Computed values

According to BLYP+U, ordered CdS0.2Se0.8 in R3m, no. 160 has a volume of the unit cell (hexagonal axes, 30 atoms) of 926.8 Å³.
According to PBE+D3(BJ), ZnCdAs4 in F222, no. 22 has a volume of the unit cell of 546.7 Å³ and a number of formula units Z of 4.